Computed values

crystal & space group & system & functional & remark & result \\
\hline
HfV3Ga2N2 & P3m1 & - & DFT (r2SCAN) & metallic, and in good metals electrons carry most of the heat & electronic heat conductivity λe at 300 K by the Wiedemann–Franz–Lorenz law 11 W/(m K); B/G 1.46; vl 6.05 km s⁻¹; shear wave velocity 3.62 km s⁻¹; mean sound speed 4.01 km s⁻¹; Debye temperature (ΘD) 512 K; minimum lattice contribution to the thermal conductivity 1.4 W/(m K) \\
Ra2LaPtO6 & Fm-3m & - & DFT (r2SCAN) & - & D(EF) with spin-orbit interaction 0.46 per eV per atom \\
monoclinic NaSbS2 & - & - & r2SCAN, of the electrons alone, at long wavelengths & - & double refraction 0.583; refraction index 2.616 \\
RbTlGeI4 & I4mm & - & r2SCAN+rVV10 shifted to the HSE06 gap & - & refractive index at 589 nm (E ⊥ c) 3.09; refractive index along the c axis at 589 nm 2.60 \\
Lu2PtAl3 & R-3m & - & MACE-MPA-0 (machine-learned potential) & - & lowest ω_opt(Γ) (< 0 if imaginary) 62.66 1/cm \\
Ni4TiGeO8 & Immm & - & r2SCAN+U & - & net spin moment 0.00 Bohr magnetons per atom \\
SrLaCuAlO5 & Pbcm & - & hybrid DFT (HSE06) & - & largest magnitude of the magnetisation integrated over one Cu-centred atomic sphere 0.67 Bohr magnetons \\
Mg16Zn16OTe31 & Cmm2 & (010)-oriented surface & DFT (r2SCAN) & - & surface energy γ 0.33 J m-2 \\
La2PtCuC & P4/mmm & - & SevenNet-0 (machine-learned potential) & - & lowest ω_opt(Γ) (< 0 if imaginary) -111.8 1/cm \\
HfSeS & P3m1 & - & r2SCAN+rVV10 & - & electron DOS effective mass 2.1 mₑ; effective density of states in the conduction band at 300 K 7.5e+19 per cm³; CB1–CB2 separation 2.60 eV; effective hole mass 0.41 mₑ; mh* (DOS) 1.1 mₑ; Nv at 300 K 2.8e+19 per cm³ \\
CoB2O4 & C2/c & - & r2SCAN+U & - & root-mean-square displacement of Co along one axis at 298 K 0.067 Å; root-mean-square displacement of B along one axis at 298 K 0.061 Å; root-mean-square displacement of O along one axis at 298 K 0.062 Å \\
Ba2CaZnC4O12 & Pm & - & DFT (r2SCAN) & without LO-TO splitting & maximum zone-center phonon frequency (no LO-TO splitting) 1575 1/cm \\
C18H26CuN4O8S2 & P-1 & - & hybrid DFT (HSE06) & - & largest magnitude of the magnetisation integrated over one Cu-centred atomic sphere 0.73 Bohr magnetons \\
HfSiO4 & I41/amd & O vacancy & DFT (r2SCAN) & some electrons of v_O(-3) may be the host's own & charge-state transition level (-2/-3) referenced to the VBM 5.77 eV \\
LaPdPtGa & P-3m1 & - & DFT (r2SCAN) & - & D(EF) with spin-orbit interaction 0.47 per eV per atom \\
PrNi9Si2 & I4_1/amd & - & DFT (r2SCAN) & - & L* (CIELAB colour) 85; colour parameter a* -1; b* (CIELAB color) 4; metric chroma C*ab 4 \\
monoclinic HfO2 & P21/c & Si on Hf's site next to interstitial F & hybrid DFT (HSE06) & Si_Hf–F_i can rearrange into a lower defect & magnetic moment (q = -1) 0 Bohr magnetons \\
ScInZnSe3 & Cmcm & - & DFT-PBEsol & - & Debye temperature (elastic) 196.6 K \\
double perovskite Ba2CaTeO6 & - & Eu at the Ca position (Eu_Ca), under the most favorable growth conditions for the defect & r2SCAN with HSE06 band edges & further charges may be stable & formation energy (EF = Eg/2) -0.52 eV \\
Pb2TmPaS6 & R3 & - & r2SCAN+rVV10 & 4f levels left out & distance to the convex hull 29 meV atom⁻¹; density 6.33 g/cm3; E_form (SOC) -1.415 eV/atom \\
Rb10O3Br4 & I4/mmm & - & r2SCAN+rVV10 & - & calculated E_gap 0.80 eV \\
Mo3Co3C & Fd-3m & - & DFT (r2SCAN) & - & electronic density of states at the Fermi level N(EF) 0.91 per eV per atom \\
UIrSn & P-62m & - & DFT (r2SCAN) & - & maximum integrated spin magnetization within an atomic sphere 2.26 Bohr magnetons \\
Mn2Fe3Ga3 & Pmmm & - & PBEsol+DMFT at 600 K with a fixed double counting & - & magnetic-ion contribution to the states at the poorer edge of the DMFT gap (0 if there is no gap or a wide band sets it) 0.00 %; site-averaged persistent magnetic moment μ_Mn in DMFT 2.81 Bohr magnetons \\